BiO6Y3 (R-3, No. 148)
functional: r2SCAN+rVV10
volume of the unit cell (hexagonal axes): 925.2 Å³
number of atoms in the cell: 60
volume per atom: 15.42 Å³

N4OY4Zn (P-43m, No. 215)
functional: DFT-PBEsol
volume of the conventional unit cell: 144.4 Å³
number of atoms in the cell: 10

B2 AlGd
functional: DFT-r2SCAN
unit-cell volume (Z = 1): 47.76 Å³

AgLa6Ni (I4/mmm, No. 139)
functional: DFT-r2SCAN
cell volume: 506.1 Å³
number of atoms in the cell: 16
volume per atom: 31.63 Å³

AsNb2Te2 (P-3m1, No. 164)
functional: r2SCAN+D4
unit cell volume (Z = 4): 470.4 Å³

HgZr4 (C2/m, No. 12)
functional: SOGGA
unit cell volume: 216.4 Å³
number of atoms in the cell: 10

In10MgS6Se10 (Cm, No. 8)
functional: DFT-r2SCAN
volume of the conventional unit cell (54 atoms): 1393 Å³

PbSn (P-6m2, No. 187)
functional: PET-OMat-S (machine-learned potential)
conventional cell volume (Z = 2): 160.5 Å³